DFT results

r²SCAN+U predicts that CeBiFe2O6 (Pc) has an E(VB) − E(VB−1) in the spin channel of the valence-band maximum of 0.00 eV and a ΔE to VB top of opposite spin of 1.74 eV.
r²SCAN+rVV10 predicts that Fe3GaSi2 (P2_12_12_1, #19) has a heat of formation of -0.2 eV per atom.
r²SCAN+U gives Pb2MnWO6 (Fm-3m) a ΔE_hull of 44 meV/atom and a crystallographic density Dx of 9.36 g/cm³.
r2SCAN predicts that lithium zinc orthophosphate (Pna2_1, #33) has a one-dimensional r.m.s. amplitude of vibration of lithium atoms at 0 K of 0.081 Å, a one-dimensional r.m.s. amplitude of vibration of zinc atoms at 0 K of 0.044 Å, a one-dimensional r.m.s. amplitude of vibration of phosphorus atoms at 0 K of 0.042 Å and a one-dimensional r.m.s. amplitude of vibration of oxygen atoms at 0 K of 0.059 Å.